First-principles data

Within DFT-r2SCAN, glassy Si26.5B11.3O46.6N15.5 (remark: a learned potential made the glass) is found to have a static dielectric constant of 4.47.
Within DFT-r2SCAN, the zirconium cobalt arsenide ZrCoAs (space group Pnma, No. 62) (remark: The state that began with all its spins parallel has lost its moments, and lies 2.0 meV per spin above this order in r2SCAN, which is far less than parallel spins do in the model. So its spins don't follow the model, and none of these values can be relied on) is found to have a Curie Weiss temperature of -65 K.
Within r²SCAN+rVV10, glassy germanium-arsenic-selenium (23 at.% Ge, 9 at.% As and 68 at.% Se) (remark: a learned potential made the glass; this method failed its lab check; its conductivities tend to be low) is found to have a Allen-Feldman thermal conductivity (600 K) of 0.146 W/(m K).
Within r²SCAN+SOC, neutral interstitial N in hafnium iron germanide Hf6FeGe2 (space group P31m, No. 157) (27-atom host supercell) is found to have a density of states within about 0.4 eV of the Fermi level of 0.715 states/eV per atom.
wurtzite GaAs ((11-20) biaxial strain, ε = -1.5%) was studied in bond-order (force field), where its energy relative to the unstrained cell equals 4.717 meV/atom and its mean in-plane stress, positive in tension equals -2.236 GPa.
Re substituting for Al in glassy Al2O3 was studied in DFT-HSE06 (remark: this method missed its lab check; a learned potential made the glass), where its standard deviation over sites of the vertical level above valence band (charge +3 to +2) equals 0.41 eV, its standard deviation over sites of the vertical level above valence band (charge +2 to +1) equals 0.35 eV, its standard deviation over sites of the vertical level above valence band (charge +1 to +2) equals 0.47 eV, its standard deviation over sites of the vertical level above valence band (charge +1 to 0) equals 0.13 eV, its standard deviation over sites of the vertical level above valence band (charge 0 to +1) equals 0.35 eV and its standard deviation over sites of the vertical level above valence band (charge -1 to 0) equals 0.71 eV.
Co2SbBr8 (space group C2/m, No. 12) was studied in r²SCAN+U+rVV10, where its sizes of spin moments (with spin-orbit coupling, Co) equals 2.56 μB.
Mn3TeO6 (space group R-3) (at 600 K) was studied in r²SCAN+U, where its median free path (heat carriers) equals 14 nm, its median speed (heat carriers) equals 3.0 km/s and its median lifetime (heat carriers) equals 3.6 ps.
Within DFT-r2SCAN, Pd3Se (space group Cmcm) is found to have a states at the Fermi level of 0.26 per eV per atom.
Within r²SCAN+rVV10, BaZr4S8 (space group R-3m) is found to have a permittivity at 633 nm (ε1) of 5.9 and a permittivity at 633 nm (ε2) of 0.21.
the scandium gold telluride ScAuTe2 (space group R-3m, No. 166) was studied in evGW@r²SCAN, where its calculated smallest direct gap equals 2.325 eV.
CaNiCu11 (space group C2/m) was studied in DFT-r2SCAN, where its absorption of a small sphere in water (400 to 700 nm) equals 21 μm²/μm³ and its absorption of a small sphere in water (700 to 1350 nm) equals 3.6 μm²/μm³.
Within DFT-r2SCAN, KBiSO4Cl2 (space group P212121, No. 19) is found to have an elastic constant (C44) of 12.0 GPa, an elastic constant (C55) of 12.4 GPa and an elastic constant (C66) of 9.9 GPa.
PrGa3(BO3)4 (space group R32) was studied in DFT-r2SCAN, where its electron mass (in the ab plane) equals 0.58 m_e and its electron mass (along c) equals 0.82 m_e.
Within r²SCAN with HSE06 band edges, La substituting for Ca in In2Ca3Si3O12 (space group Ia-3d, No. 230) (remark: further charges may be stable) is found to have a unpaired electrons (charge +1) of 0.00 and a unpaired electrons (charge 0) of 1.
Within r²SCAN with HSE06 band edges, crystalline Mo3YN4 on amorphous HfO2 with 7 O/nm² between them (remark: a learned potential made the glass; doubtful) is found to have a hole barrier of 3.951 eV.
CaLaMg2Ag4 intermetallic (space group R-3m, No. 166) was studied in DFT-r2SCAN, where its resistivity times mean free path along worst axis equals 18.8 ×10⁻¹⁶ Ω m².
Na4La2Br9 (space group P-3c1) was studied in r²SCAN+rVV10, where its magnetisation equals 0.024 T.
Within DFT-HSE06, Ti3SiN4 (space group Pm-3m, No. 221) is found to have a calculated band gap of 0.00 eV.
Within DFT-r2SCAN, A15 V3Ge (remark: without LO-TO splitting) is found to have a top optical phonon of 279 cm⁻¹.
Ba2AgIn3 intermetallic (space group Cm, No. 8) was studied in DFT-r2SCAN, where its bulk modulus equals 34 GPa.
Within DFT-r2SCAN, the tantalum molybdenum carbide Ta3MoC4 (space group Pm-3m, No. 221) is found to have a calculated band gap of 0.00 eV.
the strontium magnesium antimonide Sr2MgSb2 (space group Cmc21, No. 36) was studied in r²SCAN and r²SCAN+rVV10 (remark: signs depend on the cell's orientation), where its electrons' part of the Pockels coefficient (r23) equals 0.74 pm/V, its electrons' part of the Pockels coefficient (r42) equals 0.73 pm/V, its electrons' part of the Pockels coefficient (r51) equals -0.53 pm/V, its electrons' part of the Pockels coefficient (r33) equals 0.96 pm/V and its electrons' part of the Pockels coefficient (r13) equals -0.51 pm/V.
LiWN2 (space group P63/mmc) was studied in DFT-PBEsol, where its net moment equals 0.00 μB per atom.